Crystal, Space group, Theory, Remark, Result
RuHfTi4, P4/mmm, DFT (r2SCAN), -, volume of the conventional unit cell 102.7 Å³; number of atoms in the cell 6; volume per atom 17.11 Å³
PbAgPr, P6_3mc, MS1, not the ground state, volume of the conventional unit cell (6 atoms) 162.0 Å³; volume per atom 27.00 Å³
SnGe4, C2/m, DFT (PBEsol), -, volume of the conventional unit cell 501.3 Å³; number of atoms in the cell 20
hafnium titanate, P2_1/m, SevenNet-l3i5 (machine-learned potential), -, volume of the conventional unit cell (12 atoms) 141.3 Å³; volume per atom 11.77 Å³
SnHgAg2S3Se, Cm, AM05, -, volume of the conventional unit cell 400.1 Å³; number of atoms in the cell 16
AlPt6Zr, P4/mmm, DFT (r2SCAN), -, volume of the conventional unit cell (Z = 1) 124.0 Å³; volume per atom 15.50 Å³
Zn2Pd4La3, C2/m, DFT (r2SCAN), -, volume of the conventional unit cell (Z = 2) 397.6 Å³
tungsten carbide, Cmcm, DFT (PBEsol), -, volume of the conventional unit cell (Z = 4) 87.81 Å³
ZnHgSe2, R3m, r2SCAN+D3(BJ), -, volume of the conventional unit cell (hexagonal axes) 307.1 Å³; number of formula units Z 3
Zr2Y2O6ClF, R3m, r2SCAN+rVV10, -, volume of the conventional unit cell (hexagonal axes) 483.1 Å³; number of atoms in the cell 36
selenium(IV) oxide, I4/m, r2SCAN+rVV10, -, volume of the conventional unit cell (96 atoms) 3428 Å³; volume per atom 35.71 Å³
Rh6Sc2B, Fm-3m, DFT (PBEsol), -, volume of the conventional unit cell 496.5 Å³; number of atoms in the cell 36
Fe5ZnO8, R3m, r2SCAN+U, -, "volume of the conventional unit cell (hexagonal axes, 42 atoms) 451.9 Å³; volume per atom 10.76 Å³"
Hf6Zr3N, Cmc21, DFT (r2SCAN), -, volume of the conventional unit cell (Z = 4) 832.4 Å³; volume per atom 20.81 Å³
CuMo2B2, Immm, DFT (r2SCAN), -, volume of the conventional unit cell (Z = 2) 104.6 Å³; volume per atom 10.46 Å³
Rb2Cu9S6, P2, DFT (r2SCAN), -, volume of the conventional unit cell 329.6 Å³; number of atoms in the cell 17
GaCo6Fe5, Immm, DFT (r2SCAN), -, volume of the conventional unit cell 275.6 Å³; number of formula units Z 2
HfSeTe, C2/m, PBE+D3(BJ), -, volume of the conventional unit cell (12 atoms) 321.4 Å³; volume per atom 26.78 Å³
V3GeN2, P6_3/mmc, DFT (PBEsol), -, volume of the conventional unit cell (12 atoms) 125.0 Å³
Nb2ScZnN5, P3m1, DFT (r2SCAN), -, volume of the conventional unit cell (9 atoms) 106.6 Å³; volume per atom 11.84 Å³
Zn2VF6, P42/mnm, r2SCAN+U, -, volume of the conventional unit cell (18 atoms) 213.5 Å³; volume per atom 11.86 Å³
SnMgNa2, P6_3/mmc, HSE06+D3, -, volume of the conventional unit cell 203.8 Å³; number of atoms in the cell 8
Cu6ZnSn, P-1, DFT (r2SCAN), -, volume of the conventional unit cell 1139 Å³; number of formula units Z 10
rock salt zirconium mononitride, -, SCAN, -, volume of the conventional unit cell 96.25 Å³; number of formula units Z 4
AgPdYMg, F-43m, DFT (LDA), -, volume of the conventional unit cell (Z = 4) 300.0 Å³; volume per atom 18.75 Å³
aluminum, P6/mmm, EAM (force field), -, volume of the conventional unit cell (3 atoms) 53.59 Å³
Ir3VCa2, P6_3/mmc, DFT (r2SCAN), -, volume of the conventional unit cell (12 atoms) 210.1 Å³
NiAl4Si, P4/mmm, hybrid DFT (HSE06), -, volume of the conventional unit cell 97.58 Å³; number of formula units Z 1
NbTa2AsSb2, Amm2, hybrid DFT (HSE06), -, volume of the conventional unit cell 235.5 Å³; number of atoms in the cell 12
KAs2, Fd-3m, optB88-vdW, -, volume of the conventional unit cell 603.4 Å³; number of formula units Z 8
TaNiSr4O8, Cmmm, r2SCAN+U, -, volume of the conventional unit cell 386.1 Å³; number of atoms in the cell 28
In12Pt7La2, P-6, r2SCAN+rVV10, -, volume of the conventional unit cell 444.8 Å³; number of atoms in the cell 21